MnPS3 in R-3 (at 600 K) was studied in r2SCAN+rVV10, where its median MFP of heat-carrying phonons equals 21 nm, its median heat-carrier speed equals 3.2 km/s and its median lifetime of heat-carrying phonons equals 6.0 ps.
ZrScGe in I4/mmm was studied in r2SCAN, where its E<sub>f</sub> equals -0.73 eV atom⁻¹.
Within r2SCAN, AuCuSrSi<sub>2</sub> in I-4m2 (remark: metallic, and in good metals electrons carry most of the heat) is found to have a Wiedemann–Franz estimate of κ<sub>e</sub> at T = 300 K of 54 W/m-K, a bulk-to-shear modulus ratio of 1.77, a longitudinal speed of sound of 4.80 km/s, a shear-wave speed c<sub>s</sub> of 2.72 km/s, an average elastic wave velocity v<sub>m</sub> of 3.03 km/s, a Debye temperature T<sub>D</sub> of 340 K and a theoretical minimum κ<sub>L</sub> of 0.81 W/m-K.
Within PBEsol, InTlThF<sub>6</sub> in P-6 ((0001) plane strained biaxially by +3%, remaining dimensions unchanged) is found to have a wavenumber of the lowest-lying optical phonon at the Brillouin zone centre (negative if imaginary) of -31.21 cm^-1, an average electronic part of the relative permittivity of 3.393 and a long-wavelength index of refraction (isotropic average) of 1.842.
Ta<sub>2</sub>FeMg<sub>2</sub>O<sub>8</sub> in C2/c was studied in r2SCAN+U (remark: without LO-TO splitting), where its maximum zone-center phonon frequency (no LO-TO splitting) equals 852 cm^-1.
Hole-type charge carriers in wurtzite copper(I) hydride was studied in HSE06 + SOC, where its Seebeck coefficient at 900 K and a carrier concentration of 1e+18 cm⁻³ equals 706 uV/K, its Seebeck coefficient at 900 K and a carrier concentration of 1e+19 cm⁻³ equals 508 uV/K, its Seebeck coefficient at 900 K and a carrier concentration of 1e+20 cm⁻³ equals 314 uV/K and its Seebeck coefficient at 900 K and a carrier concentration of 1e+21 cm⁻³ equals 146 uV/K.
Within r2SCAN, AlAu<sub>6</sub>Sr in R-3m is found to have an imaginary part of the interband dielectric function at 3 eV of 7.6 and an imaginary part of the interband dielectric function at 5 eV of 4.6.
Within r2SCAN, ZrZn8 in I4/mmm is found to have a g(E<sub>F</sub>) of 0.35 per eV per atom.
Within PBEsol, FrCu3S2 in P-3m1 is found to have an elastic modulus C<sub>13</sub> of 14.49 GPa, an elastic modulus C<sub>33</sub> of 21.50 GPa, an elastic modulus C<sub>44</sub> of 14.93 GPa, a ν (Hill average) of 0.290, a longitudinal wave velocity of the polycrystalline aggregate of 2.560 km/s and an isotropic aggregate V<sub>S</sub> of 1.393 km/s.
Within HSE06, RuTaLiGe in F-43m (lattice parameters set to LiTaRuSn values) is found to have a theoretical band gap of 1.34 eV.
Within r2SCAN + SOC, AgCuGa2Se4 in I-4 (remark: The undoped crystal's own electrons and holes change the coefficient by 10 μV/K or more up to 10¹⁸ per cm³ at 600 K and up to 10¹⁹ at 900 K, and the second set's often at heavier doping and lower temperature too. Those values, of which some even have their sign reversed, hang on the gap, and on giving electrons and holes the same relaxation time. r2SCAN usually makes a gap too narrow. HSE06 gives these bands a gap of 1.28 eV) is found to have an undoped Seebeck coefficient at 300 K of -698 uV/K, an undoped Seebeck coefficient at 600 K of -366 uV/K and an undoped Seebeck coefficient at 900 K of -247 uV/K.
Al<sub>2</sub>NiGeO<sub>6</sub> in R3 (temperature: 300) was studied in Boltzmann equation in PET-OMat, on a structure that the potential relaxed and DFT didn't, where its coherence (tunnelling) conductivity normalised to total κ<sub>L</sub> at 300 K (BTE, MLIP force constants) equals 2.95 %, its phonon MFP at 50% of cumulative κ<sub>L</sub> at 300 K from the Boltzmann transport equation with an MLIP equals 54.3 nm, its lattice thermal conductivity along the a axis at 300 K from the Boltzmann transport equation with a machine learning interatomic potential equals 13.65 W/m-K, its κ<sub>ph</sub>,b (300 K, MLIP + BTE) equals 13.65 W/m-K and its lattice contribution to the c-axis thermal conductivity at 300 K from Boltzmann transport theory with a machine learning potential (MLP) equals 13.85 W/m-K.
ThCaSi<sub>2</sub>O<sub>7</sub> in C2 was studied in r2SCAN, where its electron effective mass m<sub>e</sub>* at 12° from c equals 0.53 m_e, its effective mass of electrons along the crystallographic b axis equals 0.73 m_e and its effective mass of electrons at an angle of 12° to the normal of the (100) plane equals 0.75 m_e.
Within r2SCAN+rVV10, Sr<sub>5</sub>OS<sub>4</sub> in I4 is found to have a G of 36.6 GPa, a Young modulus of 89.7 GPa, a Poisson ratio (ν) of 0.23, a mass density of 3.82 g/cm3, a modulus of hydrostatic compression of 54.6 GPa and a universal anisotropic index of 0.35.
Within LDA, ordered In<sub>0.25</sub>Ga<sub>0.75</sub>As in R3m is found to have a wavenumber of the lowest-lying optical phonon at the Brillouin zone centre (negative if imaginary) of 39.75 cm^-1.
Within r2SCAN, AgCu<sub>4</sub>Sc in F-43m is found to have a plasma frequency of 4.27 eV, a r.m.s. Fermi speed of 3.95 ×10⁵ m/s and a resistivity–mean free path product (ρλ) of 12.1 ×10⁻¹⁶ Ω m².
TbNaSi<sub>2</sub>O<sub>6</sub> in P2<sub>1</sub>/c was studied in r2SCAN shifted to the HSE06 gap, where its long-wavelength refractive index equals 1.62, its ε<sub>inf</sub> equals 2.62, its n(589 nm) equals 1.63, its long-wavelength birefringence equals 0.024, its Δn at 589 nm equals 0.025 and its constringence equals 66.
V<sub>2</sub>AlSr<sub>3</sub>O<sub>9</sub> in P-3m1 was studied in HSE06, where its theoretical minimum direct band gap equals 1.31 eV.
Within r2SCAN, Ti2CoCu in P4/mmm is found to have a g(E<sub>F</sub>) of 0.51 per eV per atom.
Within r2SCAN+rVV10, MnCd<sub>2</sub>Te<sub>3</sub> in P3m1 is found to have a mass density of 5.50 g/cm3, an energy relative to competing phases of 15 meV per atom and a cohesive energy (E<sub>coh</sub>) of 2.79 eV atom⁻¹.
Within r2SCAN, IrYLaO<sub>5</sub> in C2/m is found to have a maximum atomic magnetic moment μ<sub>max</sub> of 0.40 μ_B, a J<sub>s</sub> of 0.00 T and an energy by which FM order is favored over the best competing order of -29 meV per magnetic atom.
ZrMgN<sub>2</sub> in I4<sub>1</sub>/amd (at 600 kelvin) was studied in r2SCAN, where its lattice contribution to the thermal conductivity parallel to a equals 6.2 W/m-K, its κ<sub>lat</sub> (b axis) equals 6.2 W/m-K and its lattice thermal conductivity along the c axis equals 5.2 W/m-K.
Zn vacancy in ZnV2O6 in Pbcn (in the growth that favours it most) was studied in r2SCAN with HSE06 band edges (remark: further charges may be stable), where its midgap formation energy equals 2.19 eV.
Within r2SCAN+rVV10, Ag<sub>5</sub>Te<sub>2</sub>Se<sub>2</sub> in C2/m is found to have a ρλ figure of merit along the worst transport axis of 109 ×10⁻¹⁶ Ω m².
Mg<sub>2</sub>P<sub>2</sub>Se<sub>6</sub> in R-3 was studied in r2SCAN+rVV10, where its EFG tensor eigenvalue V<sub>zz</sub> for Se equals 47.0 ×10²¹ V/m² and its η of the EFG at Se equals 0.09.
Zn<sub>4</sub>Pd<sub>3</sub>CuBa<sub>2</sub> in C222 (ε_[100] = +2%, uniaxial) was studied in SG4, where its average DOS within approximately ±0.2 eV of the Fermi level equals 0.447 states/eV per atom.
Within r2SCAN+rVV10, a sheet of rhombohedral CrCl3 in R-3 (1 layer) is found to have a cleaving energy of 0.21 J/m².
Within r2SCAN, the (1 1 0) silicon dioxide surface in I-42d (O-terminated, with Si beneath) is found to have a displacement of surface oxygen atoms away from the middle of the slab of -0.04 Å.
CaLa2Ir in R3m was studied in r2SCAN, where its mass density equals 5.59 g/cm3.
a Sb<sub>2</sub>Te(0001)/ScAl<sub>3</sub>N<sub>4</sub>(010) [wurtzite (11-20)] Schottky contact was studied in r2SCAN+rVV10 with HSE06 band edges (remark: this method failed a lab check: a barrier's change between two metals on one substrate), where its n-SBH equals 2.72 eV and its p-SBH equals 2.32 eV.
Within r2SCAN+rVV10, YZrSb in I4/mmm is found to have an E<sub>f</sub> of -0.96 eV atom⁻¹.
Within AM05+U, Ir<sub>4</sub>ScMg in F-43m is found to have a theoretical band gap of 0.00 eV.